Q: What does r²SCAN give for NbFe2Pd6 [C2/m, #12]?
A: The E above hull is 35 meV/atom, the cohesive energy per atom is 4.73 eV per atom, the total density of states (TDOS) at E_F is 0.64 per eV per atom, the unrenormalised electronic heat capacity coefficient is 13.50 mJ/(mol K²) and the ρ_calc is 10.62 g/cm³.

Q: What does r²SCAN give for YNi2Zn [Pmma, #51]?
A: The E above hull is 14 meV/atom, the cohesive energy per atom is 4.13 eV per atom, the total density of states (TDOS) at E_F is 0.71 per eV per atom, the unrenormalised electronic heat capacity coefficient is 6.64 mJ/(mol K²) and the ρ_calc is 7.09 g/cm³.

Q: What does r²SCAN give for Sc2PdSe [Cmcm, #63]?
A: The E above hull is 46 meV/atom, the cohesive energy per atom is 5.00 eV per atom, the total density of states (TDOS) at E_F is 0.68 per eV per atom, the unrenormalised electronic heat capacity coefficient is 6.36 mJ/(mol K²) and the ρ_calc is 5.81 g/cm³.

Task: estimate the r²SCAN result for RhCu4Au3 [I4/mmm, #139].
Answer: E above hull 15 meV/atom, cohesive energy per atom 3.94 eV per atom, total density of states (TDOS) at E_F 0.34 per eV per atom, unrenormalised electronic heat capacity coefficient 6.40 mJ/(mol K²), ρ_calc 14.04 g/cm³ and DFT+SOC formation energy -0.043 eV per atom

In experiments on Ti2InC (P63/mmc), the density is 6.2 g/cm³ (theoretical density from lattice parameters).
Task: estimate the r²SCAN result for Ti2InC [R3m, #160].
Answer: E above hull 28 meV/atom, cohesive energy per atom 5.61 eV per atom, total density of states (TDOS) at E_F 0.28 per eV per atom, unrenormalised electronic heat capacity coefficient 2.68 mJ/(mol K²) and ρ_calc 6.15 g/cm³

Task: estimate the r²SCAN result for Y2HfZn6 [P6/mmm, #191].
Answer: E above hull 42 meV/atom, cohesive energy per atom 2.96 eV per atom, total density of states (TDOS) at E_F 0.51 per eV per atom, unrenormalised electronic heat capacity coefficient 10.89 mJ/(mol K²), ρ_calc 7.42 g/cm³ and DFT+SOC formation energy -0.356 eV per atom

Q: What does r²SCAN give for La2Ag6Zn3 [P-62m]?
A: The E above hull is 69 meV/atom, the cohesive energy per atom is 2.88 eV per atom, the total density of states (TDOS) at E_F is 0.57 per eV per atom, the unrenormalised electronic heat capacity coefficient is 14.6 mJ/(mol K²) and the ρ_calc is 8.00 g/cm³.

Task: estimate the r²SCAN result for Mg2Co2P [P4/mbm].
Answer: E above hull 208 meV/atom, cohesive energy per atom 3.46 eV per atom, total density of states (TDOS) at E_F 0.25 per eV per atom, unrenormalised electronic heat capacity coefficient 2.90 mJ/(mol K²) and ρ_calc 4.71 g/cm³